DFT results

When a (112)-oriented surface of copper vanadium telluride Cu₂VTe₂ [I4̄2d] is calculated with r2SCAN+rVV10 (remark: may be polar), the surface energy γ is 0.63 J m⁻².